Sn₃GaRh₄Ca₂ [P-4m2, no. 115]; r2SCAN meta-GGA; nearest neighbours (Rh–Ga) 2.58 Å; nearest neighbours (Rh–Sn) 2.58 Å; nearest neighbours (Ca–Sn) 3.35 Å
SnGa₂Au₈ [C2/m, no. 12]; r2SCAN meta-GGA; nearest neighbours (Au–Ga) 2.59 Å; nearest neighbours (Au–Sn) 2.80 Å
Pd2SnSb [P-6m2]; r2SCAN meta-GGA; nearest neighbours (Pd–Sb) 2.74 Å; nearest neighbours (Pd–Sn) 2.74 Å
NpFeZn₂O₆ [P-1, no. 2]; r²SCAN+U; nearest neighbours (Zn–O) 1.95 Å; nearest neighbours (Fe–O) 2.04 Å; nearest neighbours (Np–O) 2.05 Å
RuAgRb₂Br₆ [C2/m, no. 12]; r²SCAN+rVV10; nearest neighbours (Ru–Br) 2.53 Å; nearest neighbours (Ag–Br) 2.77 Å; nearest neighbours (Rb–Br) 3.47 Å
CoTb₆Te₂ [Pmc2₁, no. 26]; r²SCAN+rVV10; nearest neighbours (Tb–Co) 2.70 Å; nearest neighbours (Tb–Te) 3.18 Å
Sn₂La₄N [P2₁/m, no. 11]; r2SCAN meta-GGA; nearest neighbours (La–N) 2.30 Å; nearest neighbours (La–Sn) 3.21 Å
NbTa₃Li₄O₁₂ [R3, no. 146]; r2SCAN meta-GGA; nearest neighbours (Nb–O) 1.90 Å; nearest neighbours (Ta–O) 1.90 Å; nearest neighbours (Li–O) 2.03 Å
Cu₃AsO₆ [P-1, no. 2]; r2SCAN meta-GGA; nearest neighbours (As–O) 1.81 Å; nearest neighbours (Cu–O) 1.94 Å
Mg2RuGa3 [Cmcm]; r2SCAN meta-GGA; nearest neighbours (Ru–Ga) 2.52 Å; nearest neighbours (Mg–Ga) 2.93 Å
Mg₂₃Pr₆C [Fm-3m, no. 225]; r2SCAN meta-GGA; nearest neighbours (Pr–C) 2.66 Å; nearest neighbours (Mg–Mg) 2.95 Å
In₄PtBa [Pmma, no. 51]; r2SCAN meta-GGA; nearest neighbours (Pt–In) 2.64 Å; nearest neighbours (Ba–Pt) 3.42 Å